Simulation summary

compound  symmetry  method  remark  enthalpy of mixing ΔH_mix from the P-62m end members Na3Ba3Sb2Bi and Na3Ca3Sb2Bi [meV/atom]
Na3BaCa2Sb2Bi  Amm2  DFT-LDA  doubtful: it includes the strain energy of another functional's geometry  5.347